Calculations on a neutral O monovacancy in rhombohedral Sr6HoScB6O18 [R-3, rhombohedral] with r2SCAN meta-GGA (remark: 4f moments left out) yield a change in total supercell magnetisation on introducing a vacancy of 0.00 Bohr magnetons.

Calculations on tetragonal GaIr5Fe4 [P4/mmm, tetragonal] with r2SCAN meta-GGA yield a magnitude of the spin contribution to the iron magnetic moment in the presence of SOC of 3.35 Bohr magnetons.